We ran PET-OMAD-S (machine-learned potential) on Au$_{3}$AgIn [#156] and found that its cell volume is 98.88 Å³ and its number of atoms in the cell is 5. We ran vdW-DF-cx on CsRbTeSe [#156] and found that its cell volume is 175.6 Å³ and its number of formula units Z is 1. We ran r2SCAN on MgIrSn$_{2}$ [#63] and found that its cell volume is 326.6 Å³ and its number of formula units Z is 4. When Nb$_{6}$Si$_{5}$ [#72] is calculated with r2SCAN, the cell volume is 691.2 Å³ and the number of atoms in the cell is 44. When PbSn$_{4}$Te$_{5}$ [#139] is calculated with PBEsol, the cell volume is 632.1 Å³, the number of formula units Z is 2 and the volume per atom is 31.61 Å³. When Hg$_{2}$Zn$_{5}$S$_{5}$Te$_{2}$ [#160] is calculated with Stillinger-Weber (force field), the cell volume (hexagonal axes, Z = 3) is 998.0 Å³. When SrSnO$_{3}$ [#11] is calculated with r2SCAN, the cell volume (10 atoms) is 166.8 Å³. We ran HSE06 on HfZrNi$_{4}$Cu$_{6}$ [#71] and found that its cell volume is 318.2 Å³, its number of formula units Z is 2 and its volume per atom is 13.26 Å³.